DFT results

Compound; Space group; Case; Functional; Remark; Result; experiment
LaIn₃; Pm3̄m; [110] axis strained uniaxially by +1.5%; LDA; doubtful; mean Fermi velocity 6.110 10⁵ m/s; -
L12 TiPd₃; -; [001] axis strained uniaxially by +1.6%; vdW-DF-cx; -; "mean Fermi velocity 2.513 10⁵ m/s; energy relative to the unstrained cell 2.123 meV/atom; uniaxial stress, positive in tension 2.995 GPa"; -
NiZn₃; P4/mmm; in the unit cell of NiCu₃; r2SCAN; doubtful; mean Fermi velocity 6.938 10⁵ m/s; -
D022 vanadium trialuminide; -; -; LDA; -; mean Fermi velocity 2.148 10⁵ m/s; -
alpha-magnesium metal; -; (101̄0) biaxial strain, ε∥ = +4.5%, ε⊥ = 0; PBE+rVV10L; doubtful; "mean Fermi velocity 9.627 10⁵ m/s; energy relative to the unstrained cell 19.46 meV/atom"; -
WNbMo₂; Fm3̄m; in the unit cell of TaNbMo₂; PBE; -; mean Fermi velocity 7.010 10⁵ m/s; -
dicobalt phosphide; Fm3̄m; -; r2SCAN; -; "mean Fermi velocity 5.654 10⁵ m/s; shear modulus (Hill average) 121.6 GPa; Young's modulus (Hill average) 312.7 GPa; elastic constant C11 472.0 GPa; elastic constant C12 129.5 GPa; elastic constant C44 96.37 GPa"; -
RuIr; P-6m2; on the lattice of LiIr; SCAN; doubtful; mean Fermi velocity 6.198 10⁵ m/s; -
B2 AuZn; -; -; revTPSS; doubtful; mean Fermi velocity 15.29 10⁵ m/s; -
nickeline (nickel monoarsenide); -; ε_biax = +1% in the (0001) plane; revPBE; doubtful; mean Fermi velocity 4.911 10⁵ m/s; -
elemental silver; Fm3̄m; -; PBE; -; "mean Fermi velocity 13.90 10⁵ m/s; Drude plasma energy (mean over directions) 8.990 eV; resistivity times mean free path, ρλ (mean over directions) 8.669 10⁻¹⁶ Ω m²"; plasma energy 9 eV
alpha′-Ag₃In; -; pressure: 7.5 GPa; LDA; -; mean Fermi velocity 12.98 10⁵ m/s; -
AuCu3-type ScIn₃; Pm3̄m; -; r2SCAN; doubtful; mean Fermi velocity 6.041 10⁵ m/s; -
TiTaAl₂; P4/mmm; -; LAK; doubtful; mean Fermi velocity 4.180 10⁵ m/s; -
NiCu; R3̄m; in the unit cell of PtCu; WC; -; "mean Fermi velocity 2.845 10⁵ m/s; largest spin moment on one atom 0.357 μB"; -
TiRu; Pm-3m; on the lattice of ZrRu; PBEsol; doubtful; mean Fermi velocity 5.211 10⁵ m/s; -
PtNiGeSi; P4mm; -; PBE; -; mean Fermi velocity 6.396 10⁵ m/s; -
B2 PdCu; Pm-3m; -; r2SCAN; -; "mean Fermi velocity 4.240 10⁵ m/s; shear modulus (Hill average) 50.18 GPa; Young's modulus (Hill average) 137.3 GPa; elastic constant C11 195.9 GPa; elastic constant C12 161.6 GPa; elastic constant C44 99.14 GPa"; -